First-principles data

Formula; Symmetry; Functional; Result
triclinic Pd2Ag5F12; #2; r2SCAN; "hole eff. mass (8° from bc-plane normal) 4.0 m_0; m_h* (8° from b) 13 m_0"
rhombohedral Fe2SnP3O12; #167; r2SCAN+U; "hole effective mass in the ab plane 6.2 m_0; hole effective mass along [001] 2.7 m_0"
triclinic C12H11N3OS; #2; r2SCAN+rVV10; m* of holes at 2° from the a-axis 9.1 m_0
tetragonal thorium germanate; #141; r2SCAN; "hole effective mass in the ab plane 0.76 m_0; hole effective mass along [001] 20 m_0"